Simulation summary

We ran r²SCAN on NaAuI₄O₁₂ in C2, No. 5 and found that its cell volume V is 578.5 Å³, its number of formula units Z is 2 and its volume per atom is 16.07 Å³.
When BaCdSe₂O₈ in R3̄, No. 148 is calculated with r²SCAN, the unit cell volume (hexagonal axes) is 528.1 Å³, the number of formula units Z is 3 and the volume per atom is 14.67 Å³.
We ran PET-OMAD-S (machine-learned potential) on ZnSrAsH in P3m1, No. 156 and found that its volume of the unit cell is 71.80 Å³ and its number of formula units Z is 1.
We ran PBE on gray antimony (Sb) and found that its volume of the unit cell (hexagonal axes, 6 atoms) is 191.6 Å³ and its volume per atom is 31.93 Å³.
We ran GFN1-xTB (tight binding) on NbTi₃CN₃ in Pmm2, No. 25 and found that its conventional cell volume (8 atoms) is 70.21 Å³.
We ran MACE-MPA-0 (machine-learned potential) on AuLuO₂ in P6₃/mmc, No. 194 and found that its unit cell volume is 126.2 Å³ and its number of formula units Z is 2.
When NaS in P1̄, No. 2 is calculated with PBEsol, the cell volume is 95.94 Å³ and the number of atoms in the cell is 4.
When WNa₃O₄Cl in P4/nmm, No. 129 is calculated with revPBE, the cell volume (Z = 2) is 331.6 Å³.
We ran PBEsol on cubic HgTe in F4̄3m, No. 216 and found that its cell volume V (Z = 4) is 278.1 Å³.
When B₁₂PbGe in P4/mmm, No. 123 is calculated with PBE, the unit cell volume is 146.4 Å³, the number of formula units Z is 1 and the volume per atom is 10.46 Å³.
We ran OFR2 on ZrZnIn2 in P4/mmm and found that its unit cell volume (Z = 1) is 78.27 Å³.
We ran PET-OMat-S (machine-learned potential) on orthorhombic NiMnSi and found that its volume of the unit cell (Z = 4) is 143.5 Å³ and its volume per atom is 11.96 Å³.
We ran PBEsol on AgTa in P4/mmm, No. 123 and found that its volume of the unit cell (Z = 1) is 33.72 Å³.
We ran r2SCAN+rVV10 on RbH₂PO₂ in Pnma, No. 62 and found that its unit cell volume (24 atoms) is 365.3 Å³ and its volume per atom is 15.22 Å³.
We ran HSE06 on cohenite (Fe₃C) and found that its unit cell volume is 162.9 Å³ and its number of atoms in the cell is 16.
We ran r²SCAN on V₂Nb₃Al₁₀Li₅N₂₀ in P2₁, No. 4 and found that its unit cell volume is 884.8 Å³, its number of atoms in the cell is 80 and its volume per atom is 11.06 Å³.